First-principles data

| formula | space group | method | result |
|---|---|---|---|
| Rh6AgGe3As | P-6m2 | r2SCAN | volume of the unit cell (11 atoms) 165.3 Å³ |
| KSiBO4 | P31c, #159 | r2SCAN | unit cell volume (14 atoms) 163.0 Å³; volume per atom 11.64 Å³ |
| BaCaAg2Te2F2 | P4mm, #99 | LDA | unit cell volume (8 atoms) 169.9 Å³; volume per atom 21.24 Å³ |
| RbNaCdF6 | P312, #149 | HSEsol | volume of the unit cell (Z = 1) 168.5 Å³; volume per atom 18.72 Å³ |
| ZrCuZn2 | Fm-3m, #225 | r2SCAN | unit cell volume 243.7 Å³; number of atoms in the cell 16 |
| CsNaTiBr6 | P312, #149 | r2SCAN+rVV10 | conventional cell volume (9 atoms) 339.8 Å³ |
| YFe2B2 | I4/mmm | r2SCAN | conventional cell volume (10 atoms) 119.2 Å³ |
| LaLuSc2O6 | Pmc21, #26 | r2SCAN | volume of the conventional unit cell (20 atoms) 252.2 Å³ |